Calculated properties

Within r²SCAN, PaH₂Te (Pmmn) is found to have a magnetisation of 0.19 T and a spin polarisation at Fermi level of 100 %.
Ca₂GeSe₄ (Pnma) was studied in r2SCAN+rVV10, where its nearest neighbours (Ge–Se) equals 2.33 Å and its nearest neighbours (Ca–Se) equals 2.89 Å.